DFT results

When ScGe2InTe5 (space group P3m1) is calculated with optPBE-vdW, the unit cell volume is 273.2 Å³ and the number of atoms in the cell is 9. When YNaO2 (space group R-3m) is calculated with DFT (r2SCAN), the unit cell volume (hexagonal axes, 12 atoms) is 165.4 Å³. We ran MS-PBEl on Ir2CaSrSi2 (space group P4mm) and found that its unit cell volume is 134.3 Å³ and its number of formula units Z is 1. When V3ScO6 (space group R3) is calculated with hybrid DFT (HSE06), the unit cell volume (hexagonal axes) is 314.0 Å³, the number of atoms in the cell is 30 and the volume per atom is 10.47 Å³. We ran HSE06+D3 on ordered Sn0.2Ge0.8Te0.8Se0.2 (space group R3m) and found that its unit cell volume (hexagonal axes, 30 atoms) is 786.9 Å³. When Ca2P (space group R-3m) is calculated with DFT (r2SCAN), the unit cell volume (hexagonal axes, Z = 3) is 305.3 Å³. We ran PET-OMat-S (machine-learned potential) on MoNbAs4 (space group P2/m) and found that its unit cell volume is 214.4 Å³ and its number of formula units Z is 2. We ran SevenNet-0 (machine-learned potential) on ZnCr2Se4 (space group Fd-3m) and found that its unit cell volume (56 atoms) is 1194 Å³. We ran DFT-LDA on RbNa2PS4 (space group I-42m) and found that its unit cell volume (Z = 2) is 383.8 Å³. We ran DFT (PBEsol) on CuCd3Ti8 (space group C2/m) and found that its unit cell volume is 406.3 Å³, its number of atoms in the cell is 24 and its volume per atom is 16.93 Å³. We ran DFT (r2SCAN) on FeRe4Si3 (space group I4/mcm) and found that its unit cell volume (Z = 4) is 420.4 Å³. We ran EAM (force field) on Ni3Pt2Fe3 (space group P4mm) and found that its unit cell volume is 93.16 Å³, its number of formula units Z is 1 and its volume per atom is 11.64 Å³. When Cu3La4O4S4 (space group I-42m) is calculated with DFT (r2SCAN), the unit cell volume is 533.4 Å³ and the number of formula units Z is 2. When CrSr3O4F (space group I4/mcm) is calculated with PBE+U, the unit cell volume (36 atoms) is 549.4 Å³. We ran r2SCAN+U on MoVFeO7 (space group P-1) and found that its unit cell volume (20 atoms) is 474.0 Å³. We ran PET-MAD-S 1.6 (machine-learned potential) on hexagonal WC (space group P-6m2) and found that its unit cell volume (2 atoms) is 21.07 Å³. When ordered SrRu2Si0.5Ge1.5 (space group Amm2) is calculated with DFT (r2SCAN), the unit cell volume (20 atoms) is 380.7 Å³. When ordered BaScCuTe0.5Se2.5 (space group Amm2) is calculated with DFT (r2SCAN), the unit cell volume (24 atoms) is 608.6 Å³. When α-Ni2P2O7 is calculated with r2SCAN+U, the unit cell volume (Z = 4) is 473.4 Å³ and the volume per atom is 10.76 Å³. When ordered Hg0.5Zn0.5Te (space group P6_3mc) is calculated with AM05, the unit cell volume (8 atoms) is 256.3 Å³ and the volume per atom is 32.04 Å³. When AuCuSr2O4 (space group P4/mmm) is calculated with DFT (PBEsol), the unit cell volume (8 atoms) is 119.0 Å³. When GaZnYMg (space group F-43m) is calculated with PET-MAD-S 1.6 (machine-learned potential), the unit cell volume is 319.5 Å³ and the number of formula units Z is 4. We ran DFT (r2SCAN) on SnNa2MgS4 (space group I-4) and found that its unit cell volume is 409.7 Å³ and its number of formula units Z is 2. When ordered AlP0.2Sb0.8 (space group I-4) is calculated with DFT (r2SCAN), the unit cell volume (20 atoms) is 548.7 Å³. When Sc6PtCu2 (space group Immm) is calculated with DFT (r2SCAN), the unit cell volume is 707.8 Å³, the number of atoms in the cell is 36 and the volume per atom is 19.66 Å³. We ran DFT (PBE) on MoTl2O4 (space group P-3m1) and found that its unit cell volume (14 atoms) is 298.5 Å³. We ran rigid-ion Morse (force field) on SnTi2O6 (space group C2) (remark: doubtful) and found that its unit cell volume is 372.7 Å³ and its number of formula units Z is 2. When ordered LiBiSe0.25S0.75 (space group Cm) is calculated with PET-OMAD-S+D3(BJ) (machine-learned potential), the unit cell volume is 536.2 Å³ and the number of atoms in the cell is 24. We ran DFT-LDA on NpS (space group Fm-3m) and found that its unit cell volume is 153.5 Å³ and its number of formula units Z is 4. We ran DFT (r2SCAN) on monoclinic Ga2O3 and found that its unit cell volume is 211.2 Å³, its number of formula units Z is 4 and its volume per atom is 10.56 Å³. When ordered Zr6Al0.5Ga0.5O (space group R-3) is calculated with SevenNet-0 (machine-learned potential), the unit cell volume (hexagonal axes, 48 atoms) is 961.9 Å³. When Ti2Mo2N5 (space group C2/m) is calculated with DFT (r2SCAN), the unit cell volume (Z = 2) is 184.3 Å³ and the volume per atom is 10.24 Å³.